First-principles data

1. MoMnAs2 (space group P21/m, no. 11), (101) facet: r2SCAN meta-GGA (remark: on (101), O next to Mn, H to As) barrier to splitting adsorbed H2O in r2SCAN 0.65 eV, transition-state energy for splitting H2O in r2SCAN -0.01 eV